Calculated properties

compound; space group; case; functional; remark; result
sodium lithium magnesium oxide (NaLiMgO2); P3m1; -; r2SCAN; -; "absolute value of the nuclear quadrupole coupling constant of lithium 0.458 MHz; max. NQR freq. (Li) 0.229 MHz; main component Vzz of the EFG tensor at Mg -0.122 ×10²¹ V/m²; electric field gradient asymmetry η at the magnesium nucleus 0.00; absolute value of the nuclear quadrupole coupling constant of magnesium 0.585 MHz; max. NQR freq. (Mg) 0.175 MHz"
In2GeF6; P-3m1; -; r2SCAN; -; "electron effective mass in the ab plane 0.46 m₀; effective mass of electrons along the crystallographic c axis 0.73 m₀"
CaGaF5; Immm; -; r2SCAN; -; effective mass of electrons 0.58 m₀
Hf-Au-Cu-Al compound Hf3Au2CuAl3; P31m; -; HSE12; -; DOS near EF (about ±0.4 eV) 0.256 states/eV per atom
La4PTeS2; P2/m; -; r2SCAN+rVV10; -; "shear modulus of elasticity 41.2 GPa; modulus of elasticity in tension 105 GPa; Poisson's ratio ν 0.27; crystallographic density Dx 5.79 g/cm3; bulk modulus −V(∂P/∂V) 75.9 GPa; universal anisotropy factor AU 1.8"
Sr2Ag6Al3; R-3c; -; r2SCAN; -; "color coordinate L* 83; a* value -2; b* coordinate in CIELAB colour space 10; CIELAB chroma 10"
amorphous Al56Si30P14 oxide; -; -; r2SCAN+rVV10; "a learned potential made the glass; the cells have voids"; "mean Born effective charge of aluminum 2.76 e; mean Born effective charge of oxygen -1.66 e; mean Born effective charge of phosphorus 3.50 e; mean Born effective charge of silicon 3.16 e"
hafnium tin telluride (HfSnTe3); Pnma; -; r2SCAN+rVV10; -; "E above hull 21 meV/atom; cohesion energy 4.21 eV per atom; crystallographic density Dx 6.88 g/cm3; E_form (SOC) -0.671 eV per atom"
Ba2CoPtN; P4/mmm; -; r2SCAN; -; "absorption cross section per particle volume (C_abs/V) for a small sphere immersed in water, 400 to 700 nm 15 μm²/μm³; absorption cross section per particle volume (C_abs/V) for a small sphere immersed in water, 700 to 1350 nm 4.5 μm²/μm³"
RbNaCoMnSe3; Cmc21; -; r2SCAN; -; enthalpy of formation -0.78 eV per atom
potassium pentazolate; Pnma; -; r2SCAN; -; "mean Bader basin volume V_Bader of K 20.5 Å^3; mean Bader basin volume V_Bader of N 14.0 Å^3"
K2MnGeF6; R-3; -; r2SCAN+U; -; enthalpy of formation -2.72 eV per atom
calcium zinc oxide (Ca2ZnO3); Cmc2_1; negative charge carriers (e⁻); r2SCAN + spin-orbit coupling; -; "maximum power factor divided by relaxation time at 300 K 2.7 ×10¹⁰ W/(m K² s); maximum power factor divided by relaxation time at 600 K 7.5 ×10¹⁰ W/(m K² s); maximum power factor divided by relaxation time at 900 K 14 ×10¹⁰ W/(m K² s)"
Co-Pd-Cu compound Co12PdCu2; C2/m; -; r2SCAN; -; "crystallographic density Dx 9.29 g/cm3; cohesion energy 4.55 eV per atom; electronic density of states at the Fermi level N(EF) 0.64 per eV per atom"
non-crystalline H20N11Si69 (2.355 g/cc); -; -; r2SCAN+rVV10; a learned potential made the glass; "300 K min. thermal conductivity (Cahill-Pohl) 1.2 W m⁻¹ K⁻¹; high-temperature amorphous limit of thermal conductivity (Cahill–Pohl) 1.5 W m⁻¹ K⁻¹; longitudinal sound velocity vl 7.72 km/s; transverse elastic wave velocity 4.37 km/s"
strontium lanthanum iridium oxide (Sr2LaIrO6); R-3; -; r2SCAN; without LO-TO splitting; maximum zone-center phonon frequency (no LO-TO splitting) 729 cm⁻¹